Computed values

Calculations on TmPtGe2 [Immm] (compare: mixture) with RPBE (remark: 4f levels left out) yield a RPBE band gap of 0.00 eV.